{"compound": "Nb3Al5", "space_group": "No. 123", "method": "LDA", "density of states within about 0.4 eV of the Fermi energy [states/eV per atom]": 0.459}
{"compound": "Ba3SrCa2Te6", "space_group": "C2/m", "system": "holes", "method": "r2SCAN+SOC", "(PF/τ)_max (300 K) [×10¹⁰ W/(m K² s)]": 5.5, "(PF/τ)_max (600 K) [×10¹⁰ W/(m K² s)]": 15, "(PF/τ)_max (900 K) [×10¹⁰ W/(m K² s)]": 25}
{"compound": "RaSrMnAmO6", "space_group": "No. 216", "method": "r2SCAN+U", "⟨q_Bader⟩(Ra) [e]": 1.60, "⟨q_Bader⟩(Sr) [e]": 1.64, "⟨q_Bader⟩(Mn) [e]": 2.00, "⟨q_Bader⟩(Am) [e]": 2.28, "⟨q_Bader⟩(O) [e]": -1.25}
{"compound": "Sr2GeO4", "space_group": "Fddd", "method": "r²SCAN", "peak center of the strongest Raman line [cm-1]": 746, "Raman peak area percent (strongest line)": 38, "Raman efficiency dS/dΩ of the most intense line [×10⁻⁹ per cm per sr]": 80, "total Raman scattering efficiency S [×10⁻⁹ per cm per sr]": 210, "average high-frequency dielectric constant ε_∞": 3.05}
{"compound": "Sm2(CN2)3", "space_group": "No. 12", "method": "r2SCAN shifted to the HSE06 gap", "refractive index along the b axis at 589 nm": 1.81, "index of refraction at 4° to the a-axis for a wavelength of 589 nm": 1.86, "refractive index at 589 nm nearly normal to the ab plane": 2.64}
{"compound": "Gd2PdAuSe5", "space_group": "No. 2", "method": "r2SCAN+rVV10", "theoretical bandgap [eV]": 0.00}
{"compound": "Cu24Al7Pb", "space_group": "No. 44", "system": "isolated Pb impurity", "method": "LDA", "dopant heat of solution ΔH_sol [eV]": 1.58, "dopant solution energy at the solubility limit [eV]": 1.58, "solute misfit volume ΔV [Å³]": 11.3, "dopant–vacancy binding energy [eV]": 0.45}
{"compound": "In4P2BiSb", "space_group": "No. 6", "system": "ordered, space group Pm, 50% unlike pairs", "method": "PBEsol", "total-energy difference E − E(ordered Pmm2) [meV/atom]": 0.567}